PdNa2H2 (I4/mmm); DFT (r2SCAN); plasma frequency: 1.69 eV; rms Fermi velocity: 4.69 ×10⁵ m/s; resistivity times mean free path: 85.1 ×10⁻¹⁶ Ω m²; lowest plasma frequency: 0.55 eV; highest plasma frequency: 2.04 eV; resistivity times mean free path along best axis: 59.4 ×10⁻¹⁶ Ω m²
AlGaIrLi (F-43m); DFT (r2SCAN); volume: 13.6 Å³/atom
MoTiS3Se (Cm), in the unit cell of TiZrS3Se; HSE03; magnetic moment: 0.33 μB/atom
Ba4RhCu2Zn (P-6m2); r2SCAN+rVV10; energy above hull: 39 meV/atom; cohesive energy: 3.21 eV/atom; density: 4.93 g/cm³
VSe4 (C2/c), (10-1) face, terminated by Se over 2 Se and Se, from the bulk band edges; r2SCAN+rVV10; surface ionization energy: 5.10 eV
RbCrP2Se3S4 (C2); r2SCAN+rVV10; electrons per atom (filled shells, Rb 4p): 6.0; band centre from the valence band top (filled shells, Rb 4p): -10.33 eV; electrons per atom (filled shells, Cr 3d): 4.7; band centre from the valence band top (filled shells, Cr 3d): -1.80 eV; electrons per atom (filled shells, P 3p): 2.9; electrons per atom (filled shells, Se 4p): 4.4
InCd2NaSeS3 (Cm); PET-MAD-S 1.6 (machine-learned potential); volume: 26.7 Å³/atom
film of crystalline HfNbN2 on a-ZrO2; r2SCAN with HSE06 band edges (remark: a learned potential made the glass; doubtful); hole barrier: 4.313 eV
C6N4S2Cl2 (P21/c); r2SCAN+rVV10; hole mass (at 14° from c): 5.7 m_e; hole mass (along b): 6.1 m_e; hole mass (at 14° from the normal to the bc plane): 15 m_e
Ba3Co2O6 (I4/mmm); OFR2; density of states within about 0.4 eV of the Fermi level: 0.673 states/eV per atom; spin polarisation near the Fermi level: -59.91 %; largest spin moment on one atom: 2.334 μB
InMgNa2 (F-43m); DFT (r2SCAN); nearest neighbours (Na–In): 3.20 Å; nearest neighbours (Na–Mg): 3.20 Å
C13H11ClO3S (P-1); r2SCAN+rVV10; energy above hull: 241 meV/atom; cohesive energy: 4.98 eV/atom; density: 1.56 g/cm³